Calculated properties

LuIn3Cl6 (R3) was studied in DFT (PBE), where its net spin moment equals 0.00 μB per atom.
Li$_{7}$BiO$_{6}$ (R3m) was studied in DFT (r2SCAN), where its net spin moment equals 0.00 μB per atom.
Within DFT (r2SCAN), LuSi2 (P6/mmm) is found to have a net spin moment of 0.00 μB per atom.
K3AlZrBr10 (R3m) was studied in DFT (r2SCAN), where its net spin moment equals 0.00 μB per atom.
sodium zinc orthosilicate (Na$_{2}$ZnSiO$_{4}$) (I$\bar{4}$2m) was studied in DFT (r2SCAN), where its net spin moment equals 0.00 μB per atom.
La3Ir4Ge13 (Pm-3n) was studied in DFT (r2SCAN), where its net spin moment equals 0.00 μB per atom.
Ba$_{2}$Sr$_{48}$Zn$_{21}$ (P2/m) was studied in DFT (r2SCAN), where its net spin moment equals 0.00 μB per atom.
Within DFT (r2SCAN), RbGdPdO$_{3}$ (C2/m) is found to have a net spin moment of 0.00 μB per atom.